Calculations on Ca3ZnO4 (Cmmm) with DFT-r2SCAN yield a volume of 12.7 Å³/atom.
With r²SCAN+rVV10 with HSE06 band edges, we obtain for the BaAl2O4(0001) (P6_322)/K3Bi(0001) (P6_3/mmc) interface a valence offset (film less substrate) of -3.65 eV and a conduction offset (film less substrate) of 1.82 eV.
With DFT-r2SCAN, we obtain for YPdAl (Pbcm) a field gradient Vzz (Y) of -2.99 ×10²¹ V/m², a field gradient's asymmetry (Y) of 0.20, a field gradient Vzz (Pd) of -6.22 ×10²¹ V/m², a field gradient's asymmetry (Pd) of 0.88, a quadrupole coupling size (Pd) of 99.2 MHz and a highest NQR line (Pd) of 26.8 MHz.
Calculations on Er-124 (Ba2ErCu4O8) with DFT-r2SCAN yield a resistivity times mean free path along worst axis of 696 ×10⁻¹⁶ Ω m².
With DFT-r2SCAN, we obtain for the (102) surface of InGaBi2 (I-42d) (remark: on (102), O next to Ga, H to Bi) a barrier to splitting adsorbed H2O in r2SCAN of 1.33 eV, a barrier to splitting gaseous H2O in r2SCAN of 0.77 eV, an energy of H2O's fragments side by side in r2SCAN of 0.11 eV and a transition-state energy for splitting H2O in r2SCAN of 0.765 eV.
With r²SCAN+rVV10, we obtain for SrSbAs (Pm) a colour CIELAB (L*) of 69, a colour CIELAB (a*) of 4, a colour CIELAB (b*) of -5 and a colour CIELAB (C*) of 6.
Calculations on a neutral Nb antisite on the Hf site (Nb(Hf)) (site 1 of 2) in Hf2NbCr2C5 (R3m) (40-atom cell) with DFT-PBEsol (remark: doubtful) yield a mean outward shift of the defect site's first shell of neighbours of -0.032 Å and a largest shift of a host atom of 0.237 Å.
With DFT-r2SCAN, we obtain for NiRh4Ir (Cmc2_1) a states at the Fermi level of 1.25 per eV per atom.
With r²SCAN+rVV10, we obtain for Rb3YNp2Te6 (C2/m) a mean Bader charge (Rb) of 0.78 e, a mean Bader charge (Y) of 1.88 e, a mean Bader charge (Np) of 1.69 e and a mean Bader charge (Te) of -1.27 e.
Calculations on ScOI (C2/m) with r²SCAN+rVV10 yield an elastic constant (C46) of -3.1 GPa.
Calculations on Cu2CdSnSeS3 (Cm) with HSE06 + SOC yield a undoped conductivity over relaxation time (best conducting, 600 K) of 0.00041 ×10¹⁸ per Ω m s, a undoped conductivity over relaxation time (best conducting, 900 K) of 0.018 ×10¹⁸ per Ω m s, a undoped conductivity over relaxation time (second, 600 K) of 0.00038 ×10¹⁸ per Ω m s, a undoped conductivity over relaxation time (second, 900 K) of 0.017 ×10¹⁸ per Ω m s, a undoped conductivity over relaxation time (third, 600 K) of 0.00035 ×10¹⁸ per Ω m s and a undoped conductivity over relaxation time (third, 900 K) of 0.016 ×10¹⁸ per Ω m s.
With Boltzmann equation in r²SCAN, we obtain for CrBO3 (R-3c) (temperature: 300) a mean width of the phonons, as a share of their frequency, at 300 K by the Boltzmann equation in r2SCAN of 0.60 % and a share of the lattice thermal conductivity that is tunnelling between modes at 300 K by the Boltzmann equation in r2SCAN of 1.00 %.
Calculations on the (0001) HfZrSbP surface (P6_3mc) (outermost layer a half layer of Sb, subsurface Hf) with DFT-r2SCAN yield a work function of 5.22 eV.
Calculations on Se incorporated on the O site (Se(O)) in glassy Si–O (33.3 at.% Si and 66.7 at.% O) (mean over sites) with DFT-HSE06 (remark: this method missed its lab check; a learned potential made the glass; HSE06 spreads holes too much in silica) yield a vertical level above valence band (charge +2 to +1) of 3.57 eV, a vertical level below conduction band (charge +2 to +1) of 3.92 eV, a vertical level above valence band (charge +1 to 0) of 3.24 eV, a vertical level below conduction band (charge +1 to 0) of 4.25 eV, a vertical level above valence band (charge 0 to +1) of 0.84 eV and a vertical level below conduction band (charge 0 to +1) of 6.65 eV.
With r²SCAN+DMFT at 600 K with a fixed double counting, we obtain for Fe5CoGa2 (Pbam) (double counting: fixed, bands: r2scan, kelvin: 600) a magnetic ions' share of the states at the poorer edge of the gap by DMFT, taken as 0 if there is no gap or a wide band sets it of 0.00 % and a mean lasting moment of the Fe atoms by DMFT of 1.63 μB.
With DFT-r2SCAN, we obtain for Ta4RhAl (I422) a formation energy of -0.24 eV/atom.